Calculated properties

wurtzite AlN, nearest-neighbor Li_{Al}–Li_{Al} pair; DFT-HSE06 (remark: Li_Al–Li_Al(-4) may not be converged; Li_Al–Li_Al can rearrange into a lower defect); (4-/3-) level relative to the valence band maximum: 3.57 eV; (4-/3-) level's depth below the conduction band minimum: 2.03 eV
Ca2Zr3O8 [C2/m, No. 12], N_{O}, Wyckoff 4i, at 0.1 0 0.41 in direct coordinates; DFT-HSE06; (2+/3+) level relative to the valence band maximum: 0.44 eV; (2+/3+) level's depth below the conduction band minimum: 4.95 eV; (+/2+) level relative to the valence band maximum: 1.22 eV; (+/2+) level's depth below the conduction band minimum: 4.18 eV; (0/+) level relative to the valence band maximum: 1.27 eV; (0/+) level's depth below the conduction band minimum: 4.13 eV
SiSe2 [P21/c, No. 14], Mn_{Si}, Wyckoff 4e, x = 0.34, y = 0.15, z = 0.72; r2SCAN+rVV10 with HSE06 band edges; (-/0) level relative to the valence band maximum: 1.31 eV; (-/0) level's depth below the conduction band minimum: 1.78 eV; (2-/-) level relative to the valence band maximum: 2.35 eV; (2-/-) level's depth below the conduction band minimum: 0.74 eV
Ca2LaNbO6 [R3, No. 146], F_{O}, Wyck. 9b, frac. coords. 0.07 0.67 0.28; r2SCAN with HSE06 band edges (remark: further charges may be stable); (0/+) level relative to the valence band maximum: 4.27 eV
Si2N2O [Cmc21, No. 36], nearest-neighbor O_{N}–N_{O} pair; DFT-r2SCAN; (0/+) level relative to the valence band maximum: 0.53 eV; (2-/0) level relative to the valence band maximum: 4.35 eV
Ca3Ga2N4 [C2/c, No. 15], Ga_{N}, Wyckoff position 8f (0.12, 0.33, 0.02); DD-RSH-CAM (remark: further charges may be stable); (+/4+) level relative to the valence band maximum: 1.21 eV; (+/4+) level's depth below the conduction band minimum: 2.32 eV; (0/+) level relative to the valence band maximum: 1.59 eV; (0/+) level's depth below the conduction band minimum: 1.95 eV; (-/0) level relative to the valence band maximum: 2.18 eV; (-/0) level's depth below the conduction band minimum: 1.36 eV
Nb2O5 [P1], F on O's site, site 1a at 0.86 0.31 0.41; r2SCAN with HSE06 band edges (remark: further charges may be stable); (0/+) level relative to the valence band maximum: 2.59 eV
K2AgSb3O9 [Pn-3, No. 201], V_{Sb}; DFT-HSE06; (0/+) level relative to the valence band maximum: 0.36 eV; (0/+) level's depth below the conduction band minimum: 2.56 eV; (-/0) level relative to the valence band maximum: 1.05 eV; (-/0) level's depth below the conduction band minimum: 1.87 eV; (2-/-) level relative to the valence band maximum: 1.77 eV; (2-/-) level's depth below the conduction band minimum: 1.15 eV
Sr2TaN3 [C2/c, No. 15], W_{Ta}; DFT-HSE06; (0/+) level relative to the valence band maximum: 2.83 eV; (0/+) level's depth below the conduction band minimum: 0.69 eV; (-/0) level relative to the valence band maximum: 3.07 eV; (-/0) level's depth below the conduction band minimum: 0.44 eV
Li8TaNb7O24 [R3], O vacancy, site 9b at 0.02 0.67 0.22; DD-RSH-CAM (remark: further charges may be stable); (+/2+) level relative to the valence band maximum: 4.63 eV; (+/2+) level's depth below the conduction band minimum: 1.57 eV; (0/+) level relative to the valence band maximum: 5.37 eV; (0/+) level's depth below the conduction band minimum: 0.84 eV
La2Ti2O5S2 [I4/mmm, No. 139], V_{S}; r2SCAN with HSE06 band edges (remark: further charges may be stable; By its imaginary polar vibration the perfect crystal would distort at 0 K, and these numbers are for the undistorted form); (+/2+) level relative to the valence band maximum: 2.07 eV; (+/2+) level's depth below the conduction band minimum: 0.00 eV; (0/+) level relative to the valence band maximum: 2.07 eV; (0/+) level's depth below the conduction band minimum: 0.00 eV
LaSiBO5 stillwellite [P31, No. 144], V_{Si}; DFT-HSE06; (0/2+) level relative to the valence band maximum: 1.38 eV; (0/2+) level's depth below the conduction band minimum: 5.79 eV; (-/0) level relative to the valence band maximum: 2.29 eV; (-/0) level's depth below the conduction band minimum: 4.89 eV